Calculated properties

monoclinic OsTi₃Na₄O₁₂ [Pc, no. 7] by DFT (r2SCAN) => total spin moment 0.00 μB/formula unit
cubic TaTlO₃ [Fd3̄m, no. 227] by DFT (r2SCAN) => magnetic moment per formula unit 0.00 μB
tetragonal BeRh₂H₂ [I4/mmm, no. 139] by DFT (r2SCAN) => total magnetization 0.00 μB per formula unit
Cs4FeRuO6 [Amm2] by r2SCAN+U (remark: the magnetic order is undecided) => net moment 4.00 μB/formula unit
cubic Mo₂MgSe₄ [Fd3̄m, no. 227] by WC (remark: not the ground state) => magnetic moment per formula unit 5.60 μB
monoclinic RhNiB [C2/m, no. 12] by DFT (r2SCAN) => magnetic moment 0.00 μB/formula unit
cubic CdYb₂S₄ [Fd3̄m, no. 227] by revPBE (remark: in its own antiferromagnetic order) => total spin moment 0.00 μB per formula unit
monoclinic NiCo₃ [P2/m, no. 10] by DFT (r2SCAN) (remark: another spin order may be lower) => magnetic moment 5.88 μB/formula unit
α-yttrium fluorosulfide by DFT (r2SCAN) => magnetic moment 0.00 μB per formula unit
triclinic Ga₃FeS₆ [P1, no. 1] by DFT (r2SCAN) => net moment 0.00 μB/formula unit
rhombohedral Ga₃Pd₄Ge [R3, no. 146] by DFT (r2SCAN) => net moment 0.00 μB/formula unit
cubic Ca₃B₃H₁₂As [P4̄3m, no. 215] by DFT (r2SCAN) => net moment per formula unit 0.00 μB
tetragonal ZnLa₂BaTe₅ [I4/mcm, no. 140] by r2SCAN+rVV10 => magnetic moment 0.00 μB per formula unit
MnFeZn2 [P4mm] by DFT (r2SCAN) => net magnetic moment 6.4 μB/formula unit
rhombohedral barium zirconium borate [R3̄c, no. 167] by r2SCAN+rVV10 => net magnetic moment 0.00 μB per formula unit
cubic Al₂Au₂Ba₃O₅ [I2₁3, no. 199] by DFT (r2SCAN) => magnetic moment per formula unit 0.00 μB
stannite-type CdCu₂GeTe₄ by DFT (r2SCAN) => magnetic moment per formula unit 0.00 μB
monoclinic BeB₄S₇ [Cc, no. 9] by DFT (r2SCAN) => net magnetic moment 0.00 μB per formula unit
trigonal SnHf₂TeSe₄ [P3m1, no. 156] by r2SCAN+rVV10 => total magnetic moment 0.00 μB per formula unit
hexagonal SnFe₃ [P6₃/mmc, no. 194] by DFT (PBEsol) => magnetic moment per formula unit 6.56 μB
orthorhombic Ta₃Ti₅Ba₃LiO₂₁ [Cmc2₁, no. 36] by DFT-LDA => net magnetic moment 0.00 μB/formula unit
hexagonal KCdCO₃F [P6̄c2, no. 188] by DFT (r2SCAN) => total magnetic moment 0.00 μB/formula unit
orthorhombic Ni₂Cd [Pnma, no. 62] by DFT (r2SCAN) => net magnetic moment 0.42 μB per formula unit
monoclinic TiAlCaN₃ [Cc, no. 9] by hybrid DFT (HSE06) => net moment 0.00 μB/formula unit
tetragonal Ru₃V₂Mg [P4/mmm, no. 123] by r2SCAN+rVV10 => net moment per formula unit 0.00 μB
orthorhombic NiCaB₃O₇ [Cmme, no. 67] by PBE+U (remark: another spin order may be lower) => magnetic moment 1.00 μB/formula unit
pyrochlore yttrium hafnate [Fd3̄m, no. 227] by DFT (r2SCAN) => magnetic moment per formula unit 0.00 μB
tetragonal TiZr₄HfMg₂N₈ [I4/mmm, no. 139] by DFT (r2SCAN) => total magnetic moment 0.42 μB per formula unit
rhombohedral MnNiS₂ [R3̄m, no. 166] by hybrid DFT (HSE06) => total spin moment 0.00 μB/formula unit
monoclinic zinc cyanamide [C2/c, no. 15] by r2SCAN+D4 => net moment m per formula unit 0.00 μB
tetragonal vanadium(III) oxyfluoride [P4₁2₁2, no. 92] by WC => magnetic moment 2.00 μB/formula unit
L12 Pt₃Lu by BLYP => magnetic moment 0.00 μB/formula unit